Simulation summary

Within r²SCAN, Ba₂PtGa₅ (Cmcm) is found to have a first-neighbor distance r(Pt–Ga) of 2.54 Å, a nearest-neighbour spacing d(Ga–Ga) of 2.56 Å and a first-neighbor distance r(Ba–Ga) of 3.35 Å. Within r²SCAN, Ca₂Pd₂Au₃ (C2/m) is found to have a total DOS at the Fermi energy calculated with SOC of 0.33 per eV per atom. Within r²SCAN, Sr₂TiGeO₆ (Fm3̄m) is found to have a formation energy relative to the convex hull of 9 meV atom⁻¹, an E_coh per atom of 5.90 eV/atom and a D_calc of 5.69 g/cc. BaInGe₂ (Pnma) was studied in r²SCAN, where its average Bader volume per Ba atom equals 28.5 Å3, its average Bader volume per In atom equals 28.2 Å3 and its average Bader volume per Ge atom equals 28.0 Å3. Within LDA, Cs₅AuO₂Te (P4/mmm) (remark: doubtful) is found to have an average high-frequency dielectric constant of 4.021 and a directionally averaged long-wavelength refractive index of 2.005. Within r²SCAN, Nb₄SiSb₂ (I4/mcm) is found to have a shear modulus of 81.6 GPa, an E of 203 GPa, a Poisson's coefficient ν of 0.24, a D_calc of 7.95 g/cc, a K of 129 GPa and a universal elastic anisotropy (A_U) of 0.15. A dilute In solute in Ti4GeSi7 (P-1) was studied in r²SCAN (remark: it replaces Si), where its solution energy at the solubility limit equals 1.07 eV and its volume change ΔV equals 9.5 Å³ per solute atom. Within r2SCAN+rVV10, the (101̄) facet of KZrS₂F (P2₁/m) is found to have a specific surface energy of 0.36 J/m^2. A random substitutional alloy of Ti₀.₂₅Sn₀.₇₅S₂ (Fd3̄m) was studied in r²SCAN, where its average Ti–S nearest-neighbor distance equals 2.47 Å and its average Sn–S nearest-neighbor distance equals 2.57 Å. Within r²SCAN, Ru2TaSn (I4/mmm) is found to have a CIE L* of 77, a color coordinate a* of -1, a b* of -4 and a C* of 5. Within vdW-DF3-opt2, Pt₃IrSi₂ (Cm) (remark: doubtful: it includes the strain energy of another functional's geometry) is found to have a ΔE_f of -0.68 eV/atom. Within r²SCAN, Sc₂ZrCo₉ (R3̄m) is found to have an ω_p of 3.19 eV, a root mean square (RMS) electron velocity on the Fermi surface of 2.22 ×10⁵ m/s, a ρ·λ of 13.8 ×10⁻¹⁶ Ω m², a lowest Drude plasma frequency of 2.95 eV, a maximum plasma frequency of 3.64 eV and a resistivity–mean free path product along the best axis of 11.9 ×10⁻¹⁶ Ω m².